Crystal, Symmetry, Case, Functional, Remark, Surface energy [J/m2]
BaHfSe3, Cmcm, "(0 1 0)-oriented surface, 10.7 Å thick layer", DFT-PBEsol, -, 0.26
ScHf3N4, C2/m, (1 0 1)-oriented surface, DFT-r2SCAN, -, 1.67
Y2Rh3AuHg2, P-4m2, (0 0 1)-oriented surface, r2SCAN+rVV10, -, 1.56
Cs2RbMnO4, Imm2, "(1 0 0)-oriented surface, 12.5 Å thick layer", r2SCAN+rVV10, doubtful: it includes the strain energy of another functional's geometry, 0.43
wollastonite (calcium metasilicate), P-1, "(0 0 1)-oriented surface, outermost layer O, subsurface Ca and SiO", DFT-r2SCAN, -, 0.79
BaY6Mg2O12, P-6, (11-20)-oriented surface, DFT-r2SCAN, perhaps lowered by a distortion, 0.99
Nb3Au2, I4/mmm, (1 1 0)-oriented surface, DFT-r2SCAN, -, 1.80
RbLaSe2, R-3m, "(11-20)-oriented surface, 17.6 Å thick layer", HSEsol, doubtful: it includes the strain energy of another functional's geometry, 0.59
CsAs3O8, P-3, (10-11) surface, DFT-r2SCAN, -, 0.46
FePd4, I4/m, "(1 1 0)-oriented surface, 4.3 Å thick layer", MACE-MPA-0 (machine-learned potential), -, 1.63
Bi2ZnO6, P4_2/mnm, (1 0 0)-oriented surface, DFT-r2SCAN, -, 0.92
SrPtAs, P6_3/mmc, "(0001)-oriented surface, outermost layer a half-occupied layer of Sr, subsurface PtAs", DFT-r2SCAN, -, 1.13
Cu2AlS3, Cc, (0 1 0)-oriented surface, DFT-r2SCAN, -, 0.59
Cu2ZnGaAlSe5, P1, (010) surface, DFT-r2SCAN, -, 0.48
Sc2ZrN2, R-3m, "(11-20)-oriented surface, 6.4 Å thick layer", r2SCAN+SOC, doubtful: it includes the strain energy of another functional's geometry, 2.16
Mg2MnGa3, Cmcm, (110) surface, DFT-r2SCAN, -, 0.83